First-principles data

With r2SCAN+rVV10, we obtain for Al2S6TaZn (space group P3m1) (remark: the magnetic order is undecided) a largest local moment of 0.24 μB, a magnetization of 0.03 T, an unsigned degree of spin polarisation at EF of 56 % and an energy gain of the FM state over the most stable alternative spin configuration of 0.0 meV per magnetic atom.
Calculations on CaAgGe2 (space group P21/m) with DFT-r2SCAN yield a perceptual lightness L* of 72, an a* coordinate in CIELAB color space of -2, a b* (CIELAB color) of -4 and a C* (CIELAB color) of 5.